Computed values

* PbF4 (space group I4/mmm, No. 139): r2SCAN+rVV10 constant-volume heat capacity at 50 K 34.5 J/(mol K), constant-volume heat capacity at 100 K 67.5 J/(mol K), constant-volume heat capacity at 200 K 95.0 J/(mol K), constant-volume heat capacity at 298 K 107.5 J/(mol K), constant-volume heat capacity at 600 K 119.5 J/(mol K), constant-volume heat capacity at 1000 K 123.0 J/(mol K)
* wurtzite ZnSe, P = 1 GPa: PET-OMAD-S (machine-learned potential) entropy (298.15 K) 72.24 J/(mol K); vs lab value: ZnSe (α, F-43m) at ambient pressure: standard entropy 71.94 J/(mol K) (298.15 K)
* La4Pd3Cu (space group Pmm2, No. 25): r2SCAN distance to the convex hull 9 meV/atom, E_coh 4.65 eV atom⁻¹, N(E_F) 0.86 per eV per atom, bare electronic specific heat coefficient γ 16.24 mJ/(mol K²), ρ_calc 7.61 g cm⁻³
* La2RuOsP2O2 (space group P-4m2, No. 115): r2SCAN distance to the convex hull 0.0 meV/atom, E_coh 6.52 eV atom⁻¹, N(E_F) 0.20 per eV per atom, bare electronic specific heat coefficient γ 3.84 mJ/(mol K²), ρ_calc 7.88 g cm⁻³, heat of formation with spin-orbit effects included -2.169 eV atom⁻¹
* Mn2V3Te8 (space group C2/m, No. 12): r2SCAN+rVV10 distance to the convex hull 102 meV/atom, E_coh 3.66 eV atom⁻¹, N(E_F) 0.46 per eV per atom, bare electronic specific heat coefficient γ 14.2 mJ/(mol K²), ρ_calc 6.32 g cm⁻³, heat of formation with spin-orbit effects included -0.451 eV atom⁻¹
* Fe2Ni5Pt4 (space group C2/m, No. 12): r2SCAN distance to the convex hull 63 meV/atom, E_coh 5.19 eV atom⁻¹, N(E_F) 0.83 per eV per atom, bare electronic specific heat coefficient γ 21.6 mJ/(mol K²), ρ_calc 14.04 g cm⁻³, heat of formation with spin-orbit effects included -0.160 eV atom⁻¹
* Ca4PuZr3N8 (space group R-3m): r2SCAN distance to the convex hull 8 meV/atom, E_coh 5.86 eV atom⁻¹, N(E_F) 0.006 per eV per atom, bare electronic specific heat coefficient γ 0.21 mJ/(mol K²), ρ_calc 5.98 g cm⁻³, heat of formation with spin-orbit effects included -1.688 eV atom⁻¹
* RbBe2(BO3)F2 (space group R32, No. 155): r2SCAN constant-volume heat capacity at 50 K 32.4 J/(mol K), constant-volume heat capacity at 100 K 63.0 J/(mol K), constant-volume heat capacity at 200 K 107.1 J/(mol K), constant-volume heat capacity at 298 K 139.5 J/(mol K), constant-volume heat capacity at 600 K 189.9 J/(mol K), constant-volume heat capacity at 1000 K 209.7 J/(mol K)
* V2Pd5Au (space group Pbam, No. 55): r2SCAN distance to the convex hull 2 meV/atom, E_coh 4.42 eV atom⁻¹, N(E_F) 0.65 per eV per atom, bare electronic specific heat coefficient γ 12.16 mJ/(mol K²), ρ_calc 11.47 g cm⁻³, heat of formation with spin-orbit effects included -0.271 eV atom⁻¹
* CaPt2AlSi (space group I-4m2, No. 119): r2SCAN distance to the convex hull 70 meV/atom, E_coh 5.36 eV atom⁻¹, N(E_F) 0.41 per eV per atom, bare electronic specific heat coefficient γ 4.85 mJ/(mol K²), ρ_calc 8.83 g cm⁻³, heat of formation with spin-orbit effects included -1.002 eV atom⁻¹
* CoFe3N4 (space group Pc, No. 7): PBEsol+DMFT Sommerfeld coefficient 13.728 mJ/(mol K²)
* Cu3Sn alloyed with Ni at 6 of 30 Cu positions: r2SCAN volumetric change from elements to compound -10.9 %, formation enthalpy ΔH_f -0.0371 eV/atom, signed distance to the convex hull of competing phases (negative if stable) 0.055 eV/atom
* Ba3AgPdO6 (space group R-3c, No. 167): r2SCAN distance to the convex hull 13 meV/atom, E_coh 4.60 eV atom⁻¹, N(E_F) 0.38 per eV per atom, bare electronic specific heat coefficient γ 9.7 mJ/(mol K²), ρ_calc 6.81 g cm⁻³
* NbVSb4 (space group Cm, No. 8): r2SCAN distance to the convex hull 51 meV/atom, E_coh 3.75 eV atom⁻¹, N(E_F) 0.16 per eV per atom, bare electronic specific heat coefficient γ 2.22 mJ/(mol K²), ρ_calc 7.96 g cm⁻³, heat of formation with spin-orbit effects included -0.203 eV atom⁻¹
* V2FeGa (space group Ama2): r2SCAN distance to the convex hull 51 meV/atom, E_coh 4.39 eV atom⁻¹, N(E_F) 0.48 per eV per atom, bare electronic specific heat coefficient γ 4.48 mJ/(mol K²), ρ_calc 7.35 g cm⁻³
* NaCu3F6 (space group Cmmm, No. 65): r2SCAN distance to the convex hull 53 meV/atom, E_coh 3.73 eV atom⁻¹, N(E_F) 0.44 per eV per atom, bare electronic specific heat coefficient γ 10.4 mJ/(mol K²), ρ_calc 4.44 g cm⁻³
* Ca5Pb3Zr8O24 (space group Pmc21), element: Pb: a learned potential, harmonic, at constant volume, without any electrons' part, on a structure that the potential relaxed and DFT didn't MLIP harmonic C_V(298 K) 804 J/(mol K)
* Zr3AsP2 (space group P6_3/mmc, No. 194): r2SCAN distance to the convex hull 38 meV/atom, E_coh 5.93 eV atom⁻¹, N(E_F) 0.48 per eV per atom, bare electronic specific heat coefficient γ 6.78 mJ/(mol K²), ρ_calc 5.93 g cm⁻³
* SrCa2GeO (space group P4/mmm, No. 123): r2SCAN distance to the convex hull 63 meV/atom, E_coh 4.20 eV atom⁻¹, N(E_F) 0.005 per eV per atom, bare electronic specific heat coefficient γ 0.060 mJ/(mol K²), ρ_calc 3.79 g cm⁻³
* HfFeCoH3 (space group C2, No. 5), double counting: fixed, bands: r2scan, kelvin: 600: r2SCAN+DMFT at 600 K with a fixed double counting magnetic-ion PDOS normalized to the total DOS at the poorer DMFT gap edge (0 when the gap is absent or determined by a wide band) 0.00 %, electronic heat capacity coefficient by DMFT 10.8 mJ/(mol K²)
* Li6VCl8 (space group Fm-3m): r2SCAN+U vibrational entropy S_vib at T = 50 K 30 J/(mol K), vibrational entropy S_vib at T = 100 K 126 J/(mol K), vibrational entropy S_vib at T = 200 K 312 J/(mol K), vibrational entropy S_vib at T = 298 K 444 J/(mol K), vibrational entropy S_vib at T = 600 K 694 J/(mol K), vibrational entropy S_vib at T = 1000 K 884 J/(mol K)
* Ga5Al (space group Cmmm, No. 65): r2SCAN distance to the convex hull 131 meV/atom, E_coh 2.83 eV atom⁻¹, N(E_F) 0.33 per eV per atom, bare electronic specific heat coefficient γ 4.68 mJ/(mol K²), ρ_calc 5.98 g cm⁻³
* Sc4PtNi2Al (space group R-3m, No. 166): PBEsol+DMFT Sommerfeld coefficient 15.352 mJ/(mol K²)
* rock-salt SnAs, P = 2 GPa: PBEsol directionally averaged linear coefficient of thermal expansion (CTE) at 300 K 13.49 10⁻⁶/K, overall Grueneisen parameter (T = 300 K) 1.886, isobaric heat capacity C_p at T = 300 K 50.08 J/(mol K), entropy (298.15 K) 82.68 J/(mol K)
* Ca2MnIr3Ge4 (space group P-4m2, No. 115): r2SCAN distance to the convex hull 71 meV/atom, E_coh 5.04 eV atom⁻¹, N(E_F) 0.55 per eV per atom, bare electronic specific heat coefficient γ 13.0 mJ/(mol K²), ρ_calc 9.18 g cm⁻³, heat of formation with spin-orbit effects included -0.601 eV atom⁻¹
* Mg3Nb6O11 (space group P-3m1, No. 164): r2SCAN constant-volume heat capacity at 50 K 26 J/(mol K), constant-volume heat capacity at 100 K 116 J/(mol K), constant-volume heat capacity at 200 K 290 J/(mol K), constant-volume heat capacity at 298 K 378 J/(mol K), constant-volume heat capacity at 600 K 464 J/(mol K), constant-volume heat capacity at 1000 K 486 J/(mol K)
* ZnGa2GeP4 (space group I-4): r2SCAN, harmonic high-to-low edge ratio of the lowest-lying vibrational band gap at the r2SCAN level (1 if no gap opens) 1.31, r2SCAN zero-point vibrational energy 46.2 meV/atom, r2SCAN phonon entropy S_ph(298 K) 206.4 J/(mol K)
* La2NiPd3Sb4 (space group P-4m2, No. 115): r2SCAN distance to the convex hull 42 meV/atom, E_coh 4.37 eV atom⁻¹, N(E_F) 0.40 per eV per atom, bare electronic specific heat coefficient γ 9.3 mJ/(mol K²), ρ_calc 8.46 g cm⁻³, heat of formation with spin-orbit effects included -0.870 eV atom⁻¹
* BaSrFe2Co2P4 (space group C222, No. 21), (2,2) superlattice: PBEsol+DMFT Sommerfeld coefficient 13.95 mJ/(mol K²)
* β-Ta (space group P42/mnm): r2SCAN vibrational entropy S_vib at T = 50 K 4.7 J/(mol K), vibrational entropy S_vib at T = 100 K 14.8 J/(mol K), vibrational entropy S_vib at T = 200 K 29.5 J/(mol K), vibrational entropy S_vib at T = 298 K 39.0 J/(mol K), vibrational entropy S_vib at T = 600 K 56.1 J/(mol K), vibrational entropy S_vib at T = 1000 K 68.7 J/(mol K); vs lab value: Ta (Im-3m): standard entropy 41.5 J/(mol K) (298 K)
* BaPtBiSb (space group Cmcm, No. 63): r2SCAN+rVV10 distance to the convex hull 35 meV/atom, E_coh 4.26 eV atom⁻¹, N(E_F) 0.30 per eV per atom, bare electronic specific heat coefficient γ 2.80 mJ/(mol K²), ρ_calc 9.45 g cm⁻³, heat of formation with spin-orbit effects included -0.792 eV atom⁻¹
* CsTmCoS3 (space group Cmcm): r2SCAN+rVV10 constant-volume heat capacity at 50 K 48.6 J/(mol K), constant-volume heat capacity at 100 K 90.0 J/(mol K), constant-volume heat capacity at 200 K 127.2 J/(mol K), constant-volume heat capacity at 298 K 138.6 J/(mol K), constant-volume heat capacity at 600 K 147.0 J/(mol K), constant-volume heat capacity at 1000 K 148.8 J/(mol K)